DFT results

Zr11Co4Cu9 [Cmmm]
functional: r2SCAN
density of states at the Fermi level: 0.77 per eV per atom

Ca6Mg5Sn [Cmmm]
functional: r2SCAN
density of states at the Fermi level: 0.61 per eV per atom

La3Al4Si6 [P-3m1]
functional: r2SCAN
density of states at the Fermi level: 0.34 per eV per atom

Mg8NiAu2 [C2/m]
functional: r2SCAN
density of states at the Fermi level: 0.35 per eV per atom

Au5As3 [Amm2]
functional: r2SCAN
density of states at the Fermi level: 0.27 per eV per atom

YHf2B6 [P6/mmm]
functional: r2SCAN
density of states at the Fermi level: 0.16 per eV per atom

ScMgPt2 [Cmmm]
functional: r2SCAN
density of states at the Fermi level: 0.42 per eV per atom

Y12Ru3In2 [I4/mmm]
functional: r2SCAN
density of states at the Fermi level: 0.78 per eV per atom

YFeRuSi2 [I-4m2]
functional: r2SCAN
density of states at the Fermi level: 0.49 per eV per atom

SrCo3Pd4O12 [Im-3]
functional: r2SCAN+U
density of states at the Fermi level: 0.35 per eV per atom

Mg2CuZn [Cmcm]
functional: r2SCAN
density of states at the Fermi level: 0.23 per eV per atom

Mg2TiIr5Si2 [P4/mbm]
functional: r2SCAN
density of states at the Fermi level: 0.24 per eV per atom

Mg4NiIr [P4/mmm]
functional: r2SCAN
density of states at the Fermi level: 0.36 per eV per atom

Ra2PtCmO6 [Fm-3m]
functional: r2SCAN
density of states at the Fermi level: 1.00 per eV per atom

La3Se2S [Immm]
functional: r2SCAN+rVV10
density of states at the Fermi level: 0.58 per eV per atom

Ba2Pt4Zn3In [P-4m2]
functional: r2SCAN
density of states at the Fermi level: 0.40 per eV per atom